{"formula": "Mn6TeO12", "sg": "R-3", "xc": "hybrid DFT (HSE06)", "cell volume V (hexagonal axes, Z = 3) [Å³]": 599.6, "volume per atom [Å³]": 10.52}
{"formula": "Al₃PAs₂", "sg": "P3m1", "xc": "DFT (PBEsol)", "cell volume V [Å³]": 132.5, "number of formula units Z": 1}
{"formula": "Ba₁₀Bi₄O₃", "sg": "I4/mmm", "xc": "DFT (r2SCAN)", "cell volume V [Å³]": 1175, "number of atoms in the cell": 34}
{"formula": "Al9In3N2", "sg": "P-3m1", "xc": "SevenNet-l3i5 (machine-learned potential)", "cell volume V [Å³]": 246.8, "number of formula units Z": 1}
{"formula": "BiP3O4F4", "sg": "P1", "xc": "r2SCAN+D3(BJ)", "cell volume V (Z = 1) [Å³]": 184.7}
{"formula": "CaAg2Zn4", "sg": "I4/mmm", "xc": "DFT (r2SCAN)", "cell volume V [Å³]": 243.3, "number of formula units Z": 2}
{"formula": "Sn3Pb3Si4Ge2", "sg": "Cm", "xc": "MACE-MPA-0 (machine-learned potential)", "cell volume V [Å³]": 697.4, "number of atoms in the cell": 24}
{"formula": "BaYMg₂Au₄", "sg": "R3̄m", "xc": "DFT (r2SCAN)", "cell volume V (hexagonal axes, 24 atoms) [Å³]": 574.8}